Calculated properties

Formula; Symmetry; System; Method; Remark; Formation energy E_f of the defect with charge +1 for a Fermi level at the top of the valence band [eV]; Formation energy E_f of the defect with charge 0 for a Fermi level at the top of the valence band [eV]; Formation energy E_f of the defect with charge -1 for a Fermi level at the top of the valence band [eV]
Sr2MgH6; P-3m1; Er on Sr's site, in equilibrium with the phases into which the crystal would decompose; r2SCAN with HSE06 band edges; further charges may be stable; -1.48; 1.59; 5.83